Computed values

tetragonal CaAgAl6 (P4/mmm), Pb-for-Al substitution (PbAl) (4-fold site), substitution level 1/24
functional: r²SCAN+SOC
N(E) within ~0.4 eV of E_F: 0.245 states/eV per atom

WC-type ZrS (P-6m2)
functional: r2SCAN
average partial charge on zirconium by Bader partitioning: 1.41 e
average partial charge on sulfur by Bader partitioning: -1.41 e

SrAg2Te2 (P-3m1)
functional: optB88-vdW
hole eff. mass (directional harmonic avg.): 0.219 m_e

monoclinic CaLaCrMoO6 (Pc)
functional: r²SCAN+U
modulus of the lanthanum nuclear quadrupole coupling e²Qq/h: 49.8 MHz
highest nuclear quadrupole resonance frequency of lanthanum: 10.1 MHz
V_zz(Cr): -2.30 ×10²¹ V/m²
EFG asymmetry parameter η at the Cr site: 0.67
modulus of the chromium nuclear quadrupole coupling e²Qq/h: 8.36 MHz
highest nuclear quadrupole resonance frequency of chromium: 4.48 MHz

TaV2Sn (P4/mmm), 119Sn Mössbauer spectrum
functional: r2SCAN
isomeric shift of Sn referred to CaSnO3 or SnO2: 1.60 mm/s
Sn Mössbauer ΔE_Q: 0.85 mm/s
V_zz(Sn): -10.3 ×10²¹ V/m²
EFG asymmetry parameter η at the Sn site: 0.00

tetragonal Ba5In2Sb (I4/mcm)
functional: r2SCAN
ρλ along the worst axis: 125 ×10⁻¹⁶ Ω m²
transport spin polarisation: 10 %

tetragonal SrCu2SiSe4 (I-42m)
functional: MACE-MPA-0 (machine-learned potential)
mean atomic volume: 23 Å³ per atom

monoclinic Ti4Mo2Si3C3 (C2/c)
functional: r2SCAN
bare Drude plasma energy: 3.39 eV
lowest principal unscreened plasma frequency: 2.64 eV
first (lowest) plasmon energy: 21.37 eV
solar absorptance of an opaque sample: 45 %
luminous transmittance of a 10 nm thick film: 27 %
width of the hyperbolic region: 0.00 eV

Sc6BiP2Se3 (C2/m)
functional: r2SCAN
interband contribution to ε_2 at 3 eV: 8.1
interband contribution to ε_2 at 5 eV: 9.3

tetragonal Ta2Si (I4/mcm)
functional: OFR2
calculated bandgap energy: 0.0 eV
experiment: band gap 0 eV (metallic, no gap)

orthorhombic LaWFe11 (Imm2)
functional: r2SCAN
N_5d(E_F) of La in states/(eV·La atom): 0.49
N_4f(E_F) of La in states/(eV·La atom): 0.060
N_5d(E_F) of W in states/(eV·W atom): 1.18
N_3d(E_F) of Fe in states/(eV·Fe atom): 0.47

triclinic (NH4)2Zn(H2P2O7)2·2H2O (P-1)
functional: r²SCAN+rVV10
single-crystal elastic constant C11: 81.4 GPa
single-crystal elastic constant C12: 9.5 GPa
single-crystal elastic constant C13: 7.2 GPa
single-crystal elastic constant C22: 56.6 GPa
single-crystal elastic constant C23: 12.1 GPa
single-crystal elastic constant C33: 59.5 GPa

monoclinic TmTaO4 (P2/c)
functional: r2SCAN
remark: 4f levels left out
calculated direct band gap: 4.98 eV
calculated E_g (with SOC): 4.54 eV
calculated spin-orbit-corrected direct band-gap energy: 4.89 eV

rhombohedral Y3Ni8Cu (R3m)
functional: r2SCAN
mean atomic volume: 14 Å³ per atom

cubic CuSn4S8 (F-43m)
functional: r2SCAN
real part of the dielectric function at 633 nm: 7.4
imaginary permittivity ε″ at 633 nm: 2.6

orthorhombic LaNi2Ga5 (Immm)
functional: r2SCAN
enthalpy of formation: -0.6 eV/atom